Computed values

Ti$_2$CoNiPt$_2$Zn$_2$ (P-4m2)
functional: r2SCAN
total magnetic moment per atom: 0.00 μ_B/atom

Cd$_2$HgZnSe$_4$ (Imm2)
functional: PET-OMat-S (machine-learned potential)
atomic volume: 28.5 Å³/atom

tau-boride Zr$_2$Co$_{21}$B$_6$
functional: r2SCAN
remark: the magnetic order is undecided
total magnetic moment per atom: 0.95 μ_B/atom

La$_5$Sc$_2$Mg (I4mm)
functional: r2SCAN
mean atoms-in-molecules (AIM) charge on La: -0.04 e
mean atoms-in-molecules (AIM) charge on Sc: 0.23 e
mean atoms-in-molecules (AIM) charge on Mg: -0.27 e

K3Ba2UO6 (C2/m)
functional: r²SCAN+U
Pugh ratio (K/G): 2.01
P-wave velocity V$_P$: 4.25 km s⁻¹
v$_t$: 2.33 km s⁻¹
average elastic wave velocity v$_m$: 2.59 km s⁻¹
Debye temperature: 288 K
minimal lattice thermal conductivity (k$_{min}$): 0.69 W/(m·K)

CaAlNbO$_5$ (C2/c)
functional: r²SCAN shifted to the HSE06 gap
long-wavelength index of refraction: 1.95
high-frequency dielectric constant: 3.80
n at 589 nm: 1.99
birefringence in the long-wavelength limit: 0.037
Δn(589 nm): 0.049
Abbe number: 29

VO$_2$Te (C2/m)
functional: r²SCAN+U
unscreened plasma energy of the conduction electrons: 5.67 eV
lowest bare plasma energy over all polarisations: 1.44 eV
lowest plasmon energy: 10.57 eV
−ε′/ε″ (633 nm): 1.1
percentage of solar radiation absorbed by an opaque slab: 38 %

B-Ta2O5 (C2/c), (001) surface, 10.7 Å film
functional: PBEsol
surface energy per unit area: 1.67 J/m²

calcite-type gallium borate
functional: r2SCAN
elastic constant C$_{11}$: 457 GPa
elastic constant C$_{12}$: 167 GPa
elastic constant C$_{13}$: 113 GPa
elastic constant C$_{33}$: 297 GPa
elastic constant C$_{44}$: 93.4 GPa
elastic constant C$_{14}$: 16.8 GPa

CdSiAsP (Cc)
functional: r2SCAN
remark: signs depend on the cell's orientation
e11 coefficient: -0.08 C/m²
e12 coefficient: 0.01 C/m²
e13 coefficient: 0.02 C/m²
e15 coefficient: -0.16 C/m²
e24 coefficient: 0.17 C/m²
e26 coefficient: 0.01 C/m²

monolayer phosphorene on Ta(110)
functional: r²SCAN+rVV10
remark: the sheet didn't stay whole
unrelaxed work of adhesion: 5.313 J/m²
interfacial spacing: 1.752 Å
work function Φ of the contact: 4.995 eV
vacuum level with the sheet relative to that without it: -1.154 eV

MnP$_2$O$_8$ (C2/c), for T = 600 K
functional: r²SCAN+U
frequency at which the normalised accumulated lattice thermal conductivity reaches 50%: 85 1/cm
frequency at which the normalised accumulated lattice thermal conductivity reaches 90%: 304 1/cm